[r2SCAN+rVV10] SrSn2Cl6·5H2O (space group C2/c, no. 15): specific heat at constant volume at 298 K = 0.651 kJ/(kg K)
[r2SCAN+U] LaTi3O7 (space group P21/m): specific heat at constant volume at 298 K = 0.533 kJ/(kg K)
[r²SCAN] LaYS3 (lanthanum yttrium sulfide) (space group Pnma, no. 62): specific heat at constant volume at 298 K = 0.358 kJ/(kg K)
[r²SCAN] Ca3N2 (tricalcium dinitride) (space group R-3c, no. 167): specific heat at constant volume at 298 K = 0.721 kJ/(kg K)
[r²SCAN] MgSO4 (anhydrous magnesium sulfate) (space group Cmcm, no. 63): specific heat at constant volume at 298 K = 0.782 kJ/(kg K)
[r2SCAN+U] K2Co(HPO3)2·2H2O (space group C2/m): specific heat at constant volume at 298 K = 0.826 kJ/(kg K)
[r²SCAN] Ta2Mg3O8 (space group Cmce, no. 64): specific heat at constant volume at 298 K = 0.424 kJ/(kg K)
[r2SCAN+rVV10] GaAsSeS3 (space group P1): specific heat at constant volume at 298 K = 0.420 kJ/(kg K)
[r2SCAN+U] FeCd2GeO4 (space group P1, no. 1): specific heat at constant volume at 298 K = 0.396 kJ/(kg K)
[r²SCAN] γ0-lithium zinc orthosilicate: specific heat at constant volume at 298 K = 0.793 kJ/(kg K)
[r²SCAN] InNiLa3S7 (space group P63, no. 173): specific heat at constant volume at 298 K = 0.341 kJ/(kg K)
[r2SCAN+U] IrNiF6 (space group R-3, no. 148): specific heat at constant volume at 298 K = 0.448 kJ/(kg K)